Simulation summary

According to DFT-PBEsol, tetragonal V4Zr3HfN4 (I4mm) has a unit cell volume of 297.9 Å³ and a number of formula units Z of 2.
At the SevenNet-0 (machine-learned potential) level, monoclinic SiAl5 (C2/m) shows a unit cell volume of 194.5 Å³, a number of formula units Z of 2 and a volume per atom of 16.21 Å³.
At the DFT-PBEsol level, tetragonal MgSr2BN3 (P4/mmm) shows a unit cell volume (7 atoms) of 108.6 Å³ and a volume per atom of 15.51 Å³.
According to r²SCAN+rVV10, triclinic C11H16N2O2SiW (P-1) has a unit cell volume (Z = 2) of 676.5 Å³.
At the DFT-PBEsol level, MgCd2Zn3O6 (Cm) shows a unit cell volume of 316.6 Å³ and a number of formula units Z of 2.
According to SevenNet-l3i5 (machine-learned potential), tetragonal AlZn (P4/mmm) has a unit cell volume of 31.78 Å³ and a number of formula units Z of 1.
According to PET-OMAD-S (machine-learned potential), rhombohedral SnCdPb3Te5 (R3m) has a unit cell volume (hexagonal axes, 30 atoms) of 946.6 Å³.
At the DFT-r2SCAN level, Ca2MgTe3 (P-3m1) shows a unit cell volume of 182.5 Å³ and a number of formula units Z of 1.
According to DFT-PBEsol, tetragonal Pt50Cs (I4/m) has a unit cell volume (Z = 2) of 1561 Å³.
At the DFT-r2SCAN level, TiRu3RhAl3 (Amm2) shows a unit cell volume of 216.4 Å³ and a number of atoms in the cell of 16.
At the r²SCAN+rVV10 level, hexagonal AlBaSi (P-6m2) shows a unit cell volume of 82.77 Å³ and a number of atoms in the cell of 3.
According to DFT-PBEsol, orthorhombic Pd3Na2O4 (Immm) has a unit cell volume of 218.4 Å³ and a number of atoms in the cell of 18.
At the DFT-PBEsol level, tetragonal InThLa2 (P4/mmm) shows a unit cell volume of 119.5 Å³ and a number of atoms in the cell of 4.
At the DFT-PBEsol level, Pt2Al3 (P-3m1) shows a unit cell volume (Z = 1) of 79.33 Å³.
According to DFT-r2SCAN, rhombohedral TiAl2BaO6 (R-3) has a unit cell volume (hexagonal axes) of 404.4 Å³ and a number of formula units Z of 3.
According to TM, VCu3 (Pm-3m) has a unit cell volume (Z = 1) of 49.39 Å³.
According to DFT-PBEsol, Hf5ZrFe2 (Cm) has a unit cell volume of 299.8 Å³ and a number of atoms in the cell of 16.
At the DFT-r2SCAN level, tetragonal FeHg4Se5 (I-4) shows a unit cell volume of 560.0 Å³ and a number of formula units Z of 2.
According to DFT-HSE06, tetragonal V2TiO6 (P42/mnm) has a unit cell volume of 177.8 Å³, a number of formula units Z of 2 and a volume per atom of 9.880 Å³.
According to r²SCAN+D3(BJ), monoclinic Sn3S5Se (Cm) has a unit cell volume (Z = 2) of 425.0 Å³ and a volume per atom of 23.61 Å³.
According to DFT-PBEsol, IrSbTe (Pca21) has a unit cell volume (12 atoms) of 264.0 Å³.
According to DFT-PBEsol, tetragonal NbTl2CsS4 (I-42m) has a unit cell volume of 478.0 Å³ and a number of atoms in the cell of 16.
According to DFT-r2SCAN, tetragonal PdCu2Ti (P4/mmm) has a unit cell volume of 54.86 Å³ and a number of atoms in the cell of 4.
According to r²SCAN+SOC, hexagonal Cu4Ti3Si2 (P-62m) has a unit cell volume of 121.5 Å³ and a number of formula units Z of 1.
At the rev-vdW-DF2 level, monoclinic W4STe7 (Cm) shows a unit cell volume of 590.7 Å³ and a number of formula units Z of 2.
At the EAM (force field) level, tetragonal CoPd4Fe3 (I4/mmm) shows a unit cell volume of 212.9 Å³ and a number of formula units Z of 2.
According to r²SCAN+rVV10, tetragonal NaTe3 (P4/nmm) has a unit cell volume of 252.3 Å³, a number of atoms in the cell of 8 and a volume per atom of 31.54 Å³.
At the PET-OMat-S (machine-learned potential) level, hexagonal Ag3Zn3La2Sr (P-62m) shows a unit cell volume (9 atoms) of 222.9 Å³ and a volume per atom of 24.76 Å³.
According to r²SCAN+rVV10, WMoTe4 (P-6m2) has a unit cell volume of 154.1 Å³ and a number of formula units Z of 1.
At the DFT-r2SCAN level, orthorhombic SnIn3Ca (Cmcm) shows a unit cell volume (20 atoms) of 543.4 Å³ and a volume per atom of 27.17 Å³.
According to DFT-r2SCAN, La2Y4Se11 (Pm) has a unit cell volume (Z = 1) of 425.0 Å³ and a volume per atom of 25.00 Å³.
According to DFT-HSE06, D022 NbAl3 (I4/mmm) has a unit cell volume (8 atoms) of 125.8 Å³.